We ran DFT (r2SCAN) on monoclinic Sm5Nb2O12 in C2/m and found that its net moment without 4f moments is 0.00 μB per formula unit.
When double perovskite LiPr2IrO6 is calculated with DFT (r2SCAN), the net moment without 4f moments is 0.00 μB per formula unit.
When SmZn in Pm-3m is calculated with DFT (r2SCAN), the net moment without 4f moments is 0.21 μB per formula unit, the magnetisation without 4f moments is 0.050 T and the spin polarisation at Fermi level percent without 4f moments is 10.
When hexagonal Pr2Mn3Cu9As7 in P-6 is calculated with DFT (r2SCAN), the net moment without 4f moments is 4.84 μB per formula unit, the magnetisation without 4f moments is 0.17 T and the spin polarisation at Fermi level percent without 4f moments is -6.
When tetragonal BaSm2FeS5 in I4/mcm is calculated with DFT (r2SCAN), the net moment without 4f moments is 0.00 μB per formula unit.
When hexagonal Dy3Mn3Ga2Si in P-62m is calculated with DFT (r2SCAN), the net moment without 4f moments is 0.00 μB per formula unit.
When DyCrO3 in Pnma is calculated with r2SCAN+U, the net moment without 4f moments is 0.00 μB per formula unit.
When SmCoSb3 in Pbcm is calculated with DFT (r2SCAN), the net moment without 4f moments is 0.00 μB per formula unit.